First-principles data

Cd3Cs3SCl5Br3 in Cm, two solute atoms far from each other by M05-2X => calculated maximum bandgap in the neighbourhood of the Fermi energy 4.848 eV, calculated HOMO-LUMO energy gap ΔE_HL 4.848 eV
Mo3WSSe7 in Pm, iron atom occupying a molybdenum lattice site (site 1 of 3), 1-in-12 replacement by GW (G0W0@r2SCAN) (remark: doubtful) => calculated maximum bandgap in the neighbourhood of the Fermi energy 0.666 eV, calculated HOMO-LUMO energy gap ΔE_HL 0.666 eV
In8P6AsSb in Amm2, neutral antisite antimony on the indium sublattice (next to 1 As, 2 P and 1 Sb), cell size N_atoms = 32 by HSE06 hybrid DFT => calculated maximum bandgap in the neighbourhood of the Fermi energy 0.272 eV, calculated HOMO-LUMO energy gap ΔE_HL 0.000 eV
ScSbSeTe2 in P1, neutral Sc vacancy (site 3 of 3), 30-atom cell by r2SCAN+rVV10 (remark: doubtful: the cell, or its vacuum, may be too small for this result) => calculated maximum bandgap in the neighbourhood of the Fermi energy 0.493 eV
Cd5MgTe6 in P2, neutral antisite magnesium on the cadmium sublattice (site 1 of 3), cell size N_atoms = 24 by HSE06 hybrid DFT => calculated maximum bandgap in the neighbourhood of the Fermi energy 1.908 eV, calculated HOMO-LUMO energy gap ΔE_HL 1.908 eV
CuYSrSe3 in Cmcm by DD-RSH-CAM => calculated maximum bandgap in the neighbourhood of the Fermi energy 2.356 eV, calculated HOMO-LUMO energy gap ΔE_HL 2.356 eV
CdCu2SiS2Te2 in C2, selenium atom occupying a tellurium lattice site, 1-in-8 replacement by DFT (PBEsol) => calculated maximum bandgap in the neighbourhood of the Fermi energy 0.571 eV, calculated HOMO-LUMO energy gap ΔE_HL 0.571 eV
ZrNa2Ge2O7 in P-1, fluorine atom occupying an oxygen lattice site (site 4 of 7), 1-in-14 replacement by evGW0@r2SCAN (remark: doubtful) => calculated maximum bandgap in the neighbourhood of the Fermi energy 3.092 eV